DFT results

At the r²SCAN + SOC level, electrons in the conduction band of dihydroxyaluminum sodium carbonate (NaAl(CO3)(OH)2) (Imma, #74) shows a peak τ-scaled power factor σS²/τ at 300 K under the constraint abs(S) ≥ 100 μV K⁻¹ of 3.2 ×10¹⁰ W/(m K² s) and a peak τ-scaled power factor σS²/τ at 600 K under the constraint abs(S) ≥ 100 μV K⁻¹ of 14 ×10¹⁰ W/(m K² s). At the r²SCAN + SOC level, electrons in the conduction band of antifluorite potassium hexachloroplatinate shows a (S²σ/τ)_max at T = 300 K of 9.6 ×10¹⁰ W/(m K² s), a (S²σ/τ)_max at T = 600 K of 24 ×10¹⁰ W/(m K² s) and a (S²σ/τ)_max at T = 900 K of 35 ×10¹⁰ W/(m K² s). At the HSE06 + SOC level, electrons in the conduction band of Sr2CrO5 (C2/m, #12) (remark: The electrons are so heavy that they may hop rather than move in bands, which the calculation assumes) shows a (S²σ/τ)_max at T = 300 K of 9.7 ×10¹⁰ W/(m K² s), a (S²σ/τ)_max at T = 600 K of 10 ×10¹⁰ W/(m K² s) and a (S²σ/τ)_max at T = 900 K of 9.3 ×10¹⁰ W/(m K² s). According to r²SCAN + SOC, electrons in the conduction band of Na2AuBi (Cmcm, #63) (remark: The undoped crystal's own electrons and holes change the coefficient by 10 μV/K or more up to 10¹⁸ per cm³ at 300 K, up to 10¹⁹ at 600 K and up to 10²⁰ at 900 K, and the second set's often at heavier doping and lower temperature too. Those values hang on the gap, and on giving electrons and holes the same relaxation time. r2SCAN usually makes a gap too narrow. HSE06 gives these bands a gap of 0.39 eV) has a peak τ-scaled power factor σS²/τ at 600 K under the constraint abs(S) ≥ 100 μV K⁻¹ of 27 ×10¹⁰ W/(m K² s). At the HSE06 + SOC level, holes in KBiP2S6 (P2_1, #4) shows a (S²σ/τ)_max at T = 300 K of 8.3 ×10¹⁰ W/(m K² s), a (S²σ/τ)_max at T = 600 K of 11 ×10¹⁰ W/(m K² s) and a (S²σ/τ)_max at T = 900 K of 12 ×10¹⁰ W/(m K² s). According to HSE06 + SOC, electrons in the conduction band of Ba2MgAsP (Cmc2_1, #36) has a peak τ-scaled power factor σS²/τ at 300 K under the constraint abs(S) ≥ 100 μV K⁻¹ of 3.6 ×10¹⁰ W/(m K² s), a peak τ-scaled power factor σS²/τ at 600 K under the constraint abs(S) ≥ 100 μV K⁻¹ of 11 ×10¹⁰ W/(m K² s) and a peak τ-scaled power factor σS²/τ at 900 K under the constraint abs(S) ≥ 100 μV K⁻¹ of 26 ×10¹⁰ W/(m K² s). At the HSE06 + SOC level, holes in aluminum tetraoxycarbide (Al4CO4) (Cmc2_1, #36) (remark: The holes are so heavy that they may hop rather than move in bands, which the calculation assumes) shows a (S²σ/τ)_max at T = 300 K of 14 ×10¹⁰ W/(m K² s), a (S²σ/τ)_max at T = 600 K of 13 ×10¹⁰ W/(m K² s) and a (S²σ/τ)_max at T = 900 K of 13 ×10¹⁰ W/(m K² s). According to r²SCAN + SOC, holes in SrSnSi3O9 (P-6c2, #188) has a (S²σ/τ)_max at T = 300 K of 12 ×10¹⁰ W/(m K² s), a (S²σ/τ)_max at T = 600 K of 18 ×10¹⁰ W/(m K² s) and a (S²σ/τ)_max at T = 900 K of 20 ×10¹⁰ W/(m K² s). At the r²SCAN + SOC level, holes in In2AlP3 (I-4m2) shows a peak τ-scaled power factor σS²/τ at 300 K under the constraint abs(S) ≥ 100 μV K⁻¹ of 9.0 ×10¹⁰ W/(m K² s) and a peak τ-scaled power factor σS²/τ at 600 K under the constraint abs(S) ≥ 100 μV K⁻¹ of 37 ×10¹⁰ W/(m K² s). At the r²SCAN + SOC level, holes in rhombohedral silver antimony telluride (remark: The undoped crystal's own electrons and holes change the coefficient by 10 μV/K or more up to 10²¹ per cm³ at 300 K, up to 10²¹ at 600 K and up to 10²¹ at 900 K, and the second set's often at heavier doping and lower temperature too. Those values hang on the overlap, and on giving electrons and holes the same relaxation time. r2SCAN can close a real gap. HSE06 gives these bands no gap) shows a (S²σ/τ)_max at T = 300 K of 10 ×10¹⁰ W/(m K² s), a (S²σ/τ)_max at T = 600 K of 25 ×10¹⁰ W/(m K² s) and a (S²σ/τ)_max at T = 900 K of 32 ×10¹⁰ W/(m K² s). At the r²SCAN + SOC level, holes in barium tetrafluoroborate (Ba(BF4)2) (C2/m, #12) (remark: The holes are so heavy that they may hop rather than move in bands, which the calculation assumes) shows a (S²σ/τ)_max at T = 300 K of 6.5 ×10¹⁰ W/(m K² s), a (S²σ/τ)_max at T = 600 K of 7.8 ×10¹⁰ W/(m K² s) and a (S²σ/τ)_max at T = 900 K of 8.8 ×10¹⁰ W/(m K² s). According to r²SCAN + SOC, holes in Cs2LiScCl6 (R-3m, #166) has a (S²σ/τ)_max at T = 300 K of 7.7 ×10¹⁰ W/(m K² s), a (S²σ/τ)_max at T = 600 K of 16 ×10¹⁰ W/(m K² s) and a (S²σ/τ)_max at T = 900 K of 20 ×10¹⁰ W/(m K² s). At the r²SCAN + SOC level, electrons in the conduction band of C8H16Au2N8Zn (C2/m, #12) shows a (S²σ/τ)_max at T = 300 K of 18 ×10¹⁰ W/(m K² s), a (S²σ/τ)_max at T = 600 K of 33 ×10¹⁰ W/(m K² s) and a (S²σ/τ)_max at T = 900 K of 41 ×10¹⁰ W/(m K² s). According to HSE06 + SOC, electrons in the conduction band of Ga2GeO5 (Cmcm, #63) has a (S²σ/τ)_max at T = 600 K of 6.2 ×10¹⁰ W/(m K² s) and a (S²σ/τ)_max at T = 900 K of 11 ×10¹⁰ W/(m K² s). According to r²SCAN + SOC, holes in AgRh(SO4)2 (C2/m, #12) has a (S²σ/τ)_max at T = 300 K of 14 ×10¹⁰ W/(m K² s), a (S²σ/τ)_max at T = 600 K of 24 ×10¹⁰ W/(m K² s) and a (S²σ/τ)_max at T = 900 K of 26 ×10¹⁰ W/(m K² s). At the HSE06 + SOC level, holes in BiGa2O2(AsO4) (C2/c) shows a (S²σ/τ)_max at T = 300 K of 9.6 ×10¹⁰ W/(m K² s), a (S²σ/τ)_max at T = 600 K of 18 ×10¹⁰ W/(m K² s) and a (S²σ/τ)_max at T = 900 K of 23 ×10¹⁰ W/(m K² s). According to HSE06 + SOC, electrons in the conduction band of ScSe2 (C2/m, #12) has a (S²σ/τ)_max at T = 300 K of 6.8 ×10¹⁰ W/(m K² s), a (S²σ/τ)_max at T = 600 K of 20 ×10¹⁰ W/(m K² s) and a (S²σ/τ)_max at T = 900 K of 34 ×10¹⁰ W/(m K² s). At the r²SCAN + SOC level, electrons in the conduction band of Zn2TiF8 (C2/m, #12) (remark: The electrons are so heavy that they may hop rather than move in bands, which the calculation assumes) shows a (S²σ/τ)_max at T = 300 K of 5.4 ×10¹⁰ W/(m K² s), a (S²σ/τ)_max at T = 600 K of 6.0 ×10¹⁰ W/(m K² s) and a (S²σ/τ)_max at T = 900 K of 4.9 ×10¹⁰ W/(m K² s). At the r²SCAN + SOC level, holes in Ba2ZnBiAs (P2_1/m, #11) (remark: The undoped crystal's own electrons and holes change the coefficient by 10 μV/K or more up to 10¹⁸ per cm³ at 600 K and up to 10¹⁹ at 900 K, and the second set's often at heavier doping and lower temperature too. Those values hang on the gap, and on giving electrons and holes the same relaxation time. r2SCAN usually makes a gap too narrow. HSE06 gives these bands a gap of 0.57 eV) shows a (S²σ/τ)_max at T = 300 K of 3.2 ×10¹⁰ W/(m K² s), a (S²σ/τ)_max at T = 600 K of 9.4 ×10¹⁰ W/(m K² s) and a (S²σ/τ)_max at T = 900 K of 14 ×10¹⁰ W/(m K² s). According to r²SCAN + SOC, electrons in the conduction band of lithium orthotantalate (Li3TaO4) (P2/c, #13) has a (S²σ/τ)_max at T = 300 K of 14 ×10¹⁰ W/(m K² s), a (S²σ/τ)_max at T = 600 K of 28 ×10¹⁰ W/(m K² s) and a (S²σ/τ)_max at T = 900 K of 32 ×10¹⁰ W/(m K² s). At the HSE06 + SOC level, holes in CuGeON (Pmc2_1, #26) shows a (S²σ/τ)_max at T = 300 K of 8.1 ×10¹⁰ W/(m K² s), a (S²σ/τ)_max at T = 600 K of 17 ×10¹⁰ W/(m K² s) and a (S²σ/τ)_max at T = 900 K of 25 ×10¹⁰ W/(m K² s). At the HSE06 + SOC level, holes in BiInTe2 (R3m, #160) shows a peak τ-scaled power factor σS²/τ at 600 K under the constraint abs(S) ≥ 100 μV K⁻¹ of 39 ×10¹⁰ W/(m K² s) and a peak τ-scaled power factor σS²/τ at 900 K under the constraint abs(S) ≥ 100 μV K⁻¹ of 77 ×10¹⁰ W/(m K² s). At the r²SCAN + SOC level, electrons in the conduction band of strontium thioaluminate (SrAl2S4) (Fddd, #70) shows a peak τ-scaled power factor σS²/τ at 300 K under the constraint abs(S) ≥ 100 μV K⁻¹ of 6.6 ×10¹⁰ W/(m K² s). According to HSE06 + SOC, holes in trirutile-type Al2TeO6 has a (S²σ/τ)_max at T = 300 K of 4.7 ×10¹⁰ W/(m K² s), a (S²σ/τ)_max at T = 600 K of 13 ×10¹⁰ W/(m K² s) and a (S²σ/τ)_max at T = 900 K of 22 ×10¹⁰ W/(m K² s).